Computed values

| compound | symmetry | theory | remark | magnetic moment [μB/formula unit] |
|---|---|---|---|---|
| K2MgSnS4 | #10 | DFT-r2SCAN | - | 0.00 |
| Pb2Fe2OS2F2 | I4/mmm | optB88-vdW | another spin order may be lower | 7.72 |
| NaHoGe2Te4 | #11 | r2SCAN+rVV10 | 4f moments left out | 0.00 |
| CoAlB | I-4m2 | DFT-r2SCAN | - | 0.00 |
| WCu3 | #221 | DFT-r2SCAN | another spin order may be lower | 1.40 |
| AmBr3 | #176 | DFT-PBEsol | another spin order may be lower | 6.0 |
| NiRuAl2 | #123 | DFT-r2SCAN | - | 0.00 |
| Co2FeSi | Fm-3m | DFT-HSE06 | - | 6.0 |
| NiCuAuSe | Pm | r2SCAN+rVV10 | - | 0.00 |
| Ba2La2Co4O11 | #65 | DFT-r2SCAN | - | 0.00 |
| PrPdZn | #189 | DFT-r2SCAN | 4f moments left out | 0.00 |
| Hf2CrIr | #123 | PBEsol+SOC | - | 0.94 |
| La2Ni2I | #40 | DFT-PBEsol | - | 0.00 |
| TlSn3Te4 | #65 | r2SCAN+rVV10 | - | 0.00 |
| BaSrBr2F2 | #99 | DFT-r2SCAN | - | 0.00 |
| Cs7TlPd4I24 | I-42m | HSEsol | - | 0.00 |